Within r2SCAN+rVV10, LiH2F3 (space group Pnma) is found to have a dNN(H–F) of 1.00 angstrom and a dNN(Li–F) of 1.98 angstrom.
the beryllium zinc telluride BeZnTe2 (space group P-4m2) (-0.75% [001] uniaxial strain) was studied in DFT-PBEsol, where its lowest q = 0 optical phonon frequency ν_opt (minus sign if imaginary) equals 71.49 cm^-1, its mean high-frequency relative permittivity equals 8.316 and its static refractive index n(0) averaged over directions equals 2.884.
Within r2SCAN+U, the barium cobalt vanadium oxide BaCoV2O8 (space group P-3) (remark: without LO-TO splitting) is found to have an ω_max(Γ) of 939 cm^-1.
La2GeSe (space group Pmmn) was studied in r2SCAN+rVV10, where its imaginary part of the interband dielectric function at 3 eV equals 7.9 and its imaginary part of the interband dielectric function at 5 eV equals 8.7.
the zirconium tin selenide Zr3SnSe8 (space group R-3m) was studied in HSE06+D3(BJ), where its ΔHf equals -1.21 eV atom⁻¹.
Within DFT-HSE06, the random-alloy phase of Pt0.762Mo0.238S2 (space group P-3m1) is found to have a calculated VBM–CBM gap of 0.86 eV.
Within DFT-r2SCAN, the barium aluminum oxide Ba3Al4O9 (space group P-1) (evaluated at temperature T = 600 K) is found to have a lattice thermal conductivity along the a axis within a single 100 nm grain of 1.1 W/mK, a b-axis lattice thermal conductivity of a single 100 nm grain of 1.5 W/mK and an intragrain lattice thermal conductivity along c for a grain size of 100 nm of 1.6 W/mK.
Within DFT-r2SCAN, a (0 0 1) slab of manganese boride Mn3B4 (space group Immm) (Mn termination above B) is found to have a directionally averaged tensile surface stress of 0.3 N/m.